Simulation summary

When trigonal Sb2Te(0001)/rhombohedral InGaZnO4(11-20) is calculated with r²SCAN+rVV10, the closest atomic contact across the interface is 2.11 Å and the dipole potential step across the interface is -0.421 eV.

When a gallium antisite on the indium site in InGaO3 (space group R-3, rhombohedral) (in the growth that favours it most) is calculated with r²SCAN with HSE06 band edges, the defect formation energy E^f for a mid-gap Fermi level is 0.18 eV.

We ran r²SCAN+U on Sr3CoNbO7 (space group Aea2, orthorhombic) and found that its E_hull is 32 meV atom⁻¹ and its density is 5.40 g/cm^3.

We ran r²SCAN+rVV10 with HSE06 band edges on an oxygen vacancy in trigonal hafnium molybdate (space group P-31c, trigonal) (site 12i at 0.16 0.5 0.13) (remark: further charges may be stable) and found that its number of unpaired electrons per defect of charge +2 is 0.00 and its number of unpaired electrons per defect of charge +1 is 1.